Computed values

At the r²SCAN level, rhombohedral Zn4MgSc2Ca in R-3m shows a Sc quadrupolar coupling constant C_Q (absolute value) of 2.77 MHz, a highest ν_NQR(Sc) of 0.594 MHz, a principal EFG component V_zz at the Mg site of 0.13 ×10²¹ V/m², a magnesium electric field gradient (EFG) asymmetry parameter of 0.00, a Mg quadrupolar coupling constant C_Q (absolute value) of 0.616 MHz and a highest ν_NQR(Mg) of 0.185 MHz.
According to r²SCAN + SOC, electrons in ScGaAl2O6 in C2/c has a S (600 K, doping 1e+18 cm⁻³) of -555 μV/K, a S (600 K, doping 1e+19 cm⁻³) of -362 μV/K, a S (600 K, doping 1e+20 cm⁻³) of -206 μV/K and a S (600 K, doping 1e+21 cm⁻³) of -134 μV/K.
At the r²SCAN+rVV10 level, tetragonal TiGa3(001) deposited on cubic TiC(100) shows a work of separation of 2.56 J/m², a shortest interfacial contact distance of 2.04 Å and a Φ(TiGa3) − Φ(TiC) of -0.432 eV.
According to r²SCAN, Ca3Pd2Au7 in C2/m has an enthalpy of formation of -0.6 eV per atom.
According to r²SCAN, cubic InNbCo2 in Fm-3m has a crystal density of 9.34 g/cc, an energy relative to the most stable decomposition products of -48 meV/atom, a cohesive energy of 4.70 eV per atom and a Fermi-level density of states of 0.21 per eV per atom.
According to r²SCAN+rVV10, K2CuNbS4 in Fddd has a theoretical E_g (direct) of 2.06 eV.
At the r²SCAN level, trigonal AlLaTeO6 in P-31c shows an electron Fröhlich coupling constant of 2.84, an electron polaron binding energy E_p of 175 meV, a polaron mass for electrons of 1.3 m_0, a dimensionless Fröhlich hole–phonon coupling constant of 7.13 and an average energy of the polar longitudinal-optic modes of 59 meV.
At the r²SCAN+rVV10 level, TlLaZnSe3 in Cmcm shows an enthalpy of formation of -1.3 eV per atom.
According to PBEsol, trigonal Ga3Ag2 in P-3m1 has an enthalpy of formation of 0.0 eV per atom.
According to r²SCAN+U, CuIr2O6 in P321 has a magnitude of the Cu spin magnetic moment with spin-orbit coupling of 0.79 μB and a total spin magnetic moment with spin-orbit coupling of 1.77 μB per formula unit.
At the r²SCAN level, rhombohedral InRh3Ca2 in R-3m shows a R(450 nm) of 54 %, a R(550 nm) of 66 %, a R(633 nm) of 65 % and a R(650 nm) of 65 %.
According to r²SCAN+U, monoclinic TiCaF5 in C2/c has an RMS atomic displacement (Ca, a axis, 298 K) of 0.084 Å, a b-axis RMS displacement of Ca at 298 K of 0.088 Å, an rms displacement of Ca along c at 298 K of 0.094 Å, an RMS atomic displacement (Ti, a axis, 298 K) of 0.079 Å, a b-axis RMS displacement of Ti at 298 K of 0.081 Å and an rms displacement of Ti along c at 298 K of 0.077 Å.